DFT results

r2SCAN+rVV10 gives Cs3CaMg2Cl9 [P-3m1] a hole effective mass mh* in the (001) plane of 2.1 m₀ and a mh* along c of 2.2 m₀.

r2SCAN+rVV10 predicts that the (02-21) rhombohedral CsSnH3 surface [R3m, No. 160] has a surface energy per unit area of 0.15 J m-2.